DFT results

With HSE06 + SOC, we obtain for holes in YAl3O6 in C2/c a Seebeck coefficient S at T = 600 K and doping concentration 1e+18 cm⁻³ of 736 μV K⁻¹, a Seebeck coefficient S at T = 600 K and doping concentration 1e+19 cm⁻³ of 537 μV K⁻¹, a Seebeck coefficient S at T = 600 K and doping concentration 1e+20 cm⁻³ of 340 μV K⁻¹ and a Seebeck coefficient S at T = 600 K and doping concentration 1e+21 cm⁻³ of 148 μV K⁻¹.
With r2SCAN+rVV10, we obtain for P-6m2 NbN(10-10) on Pbcm PbO(100) (remark: this method failed a lab check: work of separation) an ideal work of separation of 0.44 J/m2.
With r2SCAN with HSE06 band edges, we obtain for Cl on S's site in alpha-YSF in P4/nmm (in the growth that favours it most) (remark: further charges may be stable) a formation energy ΔEf with the Fermi level at the center of the bandgap of -1.15 eV.
With r2SCAN + SOC, we obtain for Sr₄N₂HI in R3̄m, #166 a spin splitting ΔEVB of 0.00 meV, a linear-in-k valence-band spin-splitting parameter of 0.00 eV Å, a SOC-induced conduction-band spin splitting of 0.00 meV and a conduction-band spin-splitting coefficient α of 0.00 eV Å.
Calculations on Co2As in Amm2 with r2SCAN yield a C11 of 232 GPa, a C12 of 118 GPa, a C13 of 109 GPa, a C22 of 286 GPa, a C23 of 145 GPa and a C33 of 296 GPa.
Calculations on La_{Ca}–V_{F} in fluorite CaF₂ with PBE0 (remark: the host may rearrange around La_Ca(-1)) yield a pairing energy for La_{Ca}⁻ + V_{F}⁻ -> (La_{Ca}-V_{F})²⁻ (energy released on pairing) of 0.03 eV.
Calculations on CsRbRhF6 in P3m1 with r2SCAN yield a separation of the two highest valence bands in the VBM spin channel of 0.00 eV.
With r2SCAN+rVV10 with HSE06 band edges, we obtain for S on Se's site in Nb2Se9 in P-1 (site 2i at 0.08 0.84 0.17, in the growth that favours it most) (remark: further charges may be stable) a formation energy ΔEf with the Fermi level at the center of the bandgap of 0.12 eV.
With mBJ, we obtain for Cr substituting for Mg in zinc-blende MgSe in F-43m (6.25% Cr) a total magnetic moment per cell of 4 μB and a maximum local spin moment of 3.664 μB.
Calculations on AlV in Pmma, #51 with PBEsol (remark: without LO-TO splitting) yield an ω_max(Γ) of 373 cm⁻¹.
With a search for surface states (r2SCAN), we obtain for Mo₂Zn₃O₉ in P2₁/m, #11 (remark: may differ on a face or cut of like energy) a calculated extension of empty surface states into the gap from the conduction band edge of 0.05 eV, a calculated in-gap extent of occupied surface states above the bulk VBM of 0.16 eV and a calculated energy range of the band gap covered by surface states of 0.21 eV.
Calculations on Rh₆YLaB₄ in Pmmm, #47 with r2SCAN yield a reflectivity at 450 nm of 45 %, a reflectivity at 550 nm of 50 %, a reflectivity at 633 nm of 56 % and a reflectivity at 650 nm of 58 %.
Calculations on GaPtRhBa₂ in P4/nmm, #129 with r2SCAN yield a principal EFG component Vzz at the Rh site of 6.64 ×10²¹ V/m², an EFG asymmetry (Rh) of 0.00, a principal EFG component Vzz at the Ga site of 1.67 ×10²¹ V/m², an EFG asymmetry (Ga) of 0.00, a Ga quadrupolar coupling magnitude of 6.89 MHz and a highest pure quadrupole resonance frequency of gallium of 3.45 MHz.
With r2SCAN, we obtain for CuPS₃ in C2/m, #12 a total (electronic + ionic) dielectric constant of 8.3.
Calculations on Sr2FeSbO6 in C2/m with r2SCAN+U yield a separation of the two highest valence bands in the VBM spin channel of 0.18 eV.
With r2SCAN+U, we obtain for TaMnO₃F in P1̄, #2 a convex hull distance ΔE_hull of 44 meV per atom, a calculated density of 6.48 g/cm3 and a formation energy with SOC of -2.943 eV per atom.
Calculations on NiBa₃C₄ in C2/m, #12 with r2SCAN yield a C46 of 10.6 GPa.
With HSE06, we obtain for Pt₃LaP in I4mm, #107 a calculated Eg (with SOC) of 0.00 eV. Measurements on Pt3LaP (antiperovskite-based tetragonal, P4/nmm) find a band gap of 0 eV (a metal, no gap).
Calculations on Y₄SiPTe₂ in P2/m, #10 with r2SCAN+rVV10 yield a density of states at the Fermi level of 0.28 per eV per atom.
With r2SCAN, we obtain for PtIr₂W in Ama2, #40 (remark: metallic, and in good metals electrons carry most of the heat) a ratio of bulk modulus to shear modulus of 2.36, a longitudinal sound velocity of 5.06 km s⁻¹, a transverse elastic wave velocity vt of 2.63 km s⁻¹, an average sound velocity of 2.95 km s⁻¹, a ΘD of 358 K and a theoretical minimum κL of 0.96 W m-1 K-1.
With BLYP, we obtain for yellow-phase CsSnI3 in Pnma a calculated energy band gap of 2.21 eV.
Calculations on In₂Ag₅Mg in I4/mmm, #139 with r2SCAN yield a CIE 1976 lightness of 91, an a* of 1, a CIELAB b* (+ yellow, − blue) of 11 and a C* value in CIELAB color space of 12.
Calculations on electrons in CaFe2O4-type Ga₂CaO₄ with HSE06 + SOC yield a Seebeck coefficient S at T = 900 K and doping concentration 1e+18 cm⁻³ of -491 μV K⁻¹, a Seebeck coefficient S at T = 900 K and doping concentration 1e+19 cm⁻³ of -295 μV K⁻¹ and a Seebeck coefficient S at T = 900 K and doping concentration 1e+20 cm⁻³ of -123 μV K⁻¹.
Calculations on Ca2GaGe in Amm2 with r2SCAN yield a C11 of 112 GPa, a C12 of 21.3 GPa, a C13 of 23.2 GPa, a C22 of 90.2 GPa, a C23 of 20.9 GPa and a C33 of 95.6 GPa.
Calculations on Co_{Zn} in wurtzite ZnO in P6₃mc, #186 with r2SCAN with HSE06 band edges (remark: further charges may be stable) yield a zero-phonon energy for hole capture at a centre of charge 0 of 1.44 eV.
Calculations on TiPd4Zn2Sn in P4/mmm with r2SCAN yield an imaginary part of the interband dielectric function at 3 eV of 13 and an imaginary part of the interband dielectric function at 5 eV of 8.5.
With the study of doping limits (r2SCAN+rVV10, against HSE06's band edges), we obtain for CuLaBaSe₃ in Pnma, #62 an n-type doping limit below the CBM of 0.36 eV, a p-type doping limit above the VBM of 0.10 eV and a lesser of the p-type doping limit above EV and the n-type doping limit below EC of 0.10 eV.
With r2SCAN, we obtain for PdK₂F₆ in P3̄m1, #164 an rms vibrational amplitude of potassium along a single axis at T = 298 K of 0.138 Å, an rms vibrational amplitude of palladium along a single axis at T = 298 K of 0.103 Å and an rms vibrational amplitude of fluorine along a single axis at T = 298 K of 0.142 Å.
Calculations on SrTe₃S₆ in Cmc2₁, #36 with r2SCAN+rVV10 yield a principal EFG component Vzz at the Sr site of -3.50 ×10²¹ V/m², an EFG asymmetry (Sr) of 0.98, a Sr quadrupolar coupling magnitude of 25.8 MHz and a highest pure quadrupole resonance frequency of strontium of 3.95 MHz.
With PBEsol, we obtain for ordered In₀.₅Al₀.₂₅Ga₀.₂₅S₀.₅Te₀.₅ in Pm, #6 an isotropic shear modulus μ (Hill approximation) of 19.26 GPa, a Young's modulus E in the Hill approximation of 47.71 GPa, a highest zone-center phonon frequency of the computed cell of 346.0 cm⁻¹, an alloy formation enthalpy from the Pm parent compounds InGaSTe and InAlSTe of 15.09 meV per atom, a Hill-averaged Poisson ratio of 0.238 and a polycrystalline longitudinal sound velocity of 3.252 km s⁻¹.
Calculations on ordered ZrSe₁.₅S₁.₅ in Pm, #6 (at 600 K) with r2SCAN+rVV10 yield a lattice thermal conductivity (kL) of 3.8 W m-1 K-1, a κ_lat without phonon-isotope scattering of 3.8 W m-1 K-1, a lattice thermal conductivity at a grain size of 100 nm of 2.6 W m-1 K-1, a lattice contribution to the thermal diffusivity of 2.1 mm²/s, a constant-volume heat capacity of 1.77 MJ/(m³ K) and a specific-heat-weighted anharmonic phonon linewidth in percent of frequency of 2.7.
With PBEsol, we obtain for Ir_{Si}⁰ in NiIr₃Si₂ in P4̄m2, #115 (24-atom cell, from the pure elements) an energy of formation of 3.68 eV.